Simulation summary

compound & space group & measured & functional & formation energy per atom [eV/atom] \\
\hline
In2AlNAs2 & I-4m2, #119 & - & PET-OMAD-S (machine-learned potential) & -0.09 \\
Cs2ThCl6 & Fm-3m & Cs2ThCl6 (P-3m1): formation enthalpy -508.7 kcal/mol (298 K, solution calorimetry) & PBE & -2.22 \\
Rb2BaSnPo4 & I-42m, #121 & - & r2SCAN+rVV10 & -0.97 \\
SrWP2 & P31m & - & r2SCAN+rVV10 & -0.57 \\
Na3IrH4 & I4/mmm, #139 & - & r2SCAN & -0.32 \\
LiMgP & P4/nmm & - & r2SCAN & -0.75 \\
TiCoGa & Pnma, #62 & - & PBE & -0.44 \\
Mg5V4O9 & Immm, #71 & - & r2SCAN & -2.63 \\